Simulation summary

At the PET-MAD-S 1.6 (machine-learned potential) level, Ti2Al (P-62m, #189) shows a lowest Γ-point phonon frequency excluding acoustic modes (imaginary reported as negative) of 128.7 cm^-1.